Computed values

Bi2Cu9Ti12O36 (P-3) by r²SCAN+U => total spin moment 0.00 μB per formula unit
Lu3Mg2GaGe2O12 (I41/acd) by DFT-r2SCAN => total spin moment 0.00 μB per formula unit
triclinic PI5Cl3 (P-1, no. 2) by r²SCAN+D4 => total spin moment 0.00 μB per formula unit
orthorhombic SrSn2O3 (Pcca, no. 54) by r²SCAN+rVV10 => total spin moment 0.00 μB per formula unit
trigonal Tl2PbS2 (P-3m1, no. 164) by DFT-r2SCAN => total spin moment 0.00 μB per formula unit
HfCuGeAs (P4/nmm) by DFT-r2SCAN => total spin moment 0.00 μB per formula unit
orthorhombic Rb3Mo10N15 (Amm2, no. 38) by DFT-r2SCAN => total spin moment 0.00 μB per formula unit
MnCoPd2Ni2 (P2/m) by HISS (remark: doubtful: the cell isn't fully relaxed; another spin order may be lower) => total spin moment 8.45 μB per formula unit
MgSc2ZrTe6 (P-31m) by r²SCAN+rVV10 => total spin moment 0.00 μB per formula unit
Ba3FeSbO7 (I4mm) by r²SCAN+U => total spin moment 0.00 μB per formula unit
rhombohedral VRuO3 (R3c, no. 161) by DFT-PBEsol (remark: another spin order may be lower) => total spin moment 1.0 μB per formula unit
CeGdO3F (Cmme) by DFT-r2SCAN => total spin moment 0.00 μB per formula unit
monoclinic Mg2WMoO6 (P2_1/c, no. 14) by r²SCAN+U => total spin moment 4.0 μB per formula unit
orthorhombic Co3Al (Pmmn, no. 59) by DFT-r2SCAN => total spin moment 4.69 μB per formula unit
trigonal Ba3Fe2NbO9 (P-3m1, no. 164) by r²SCAN+U => total spin moment 9.0 μB per formula unit
tetragonal GdCoSi3 (I4mm, no. 107) by DFT-r2SCAN (remark: other calculations of this phase find no net moment) => total spin moment 6.94 μB per formula unit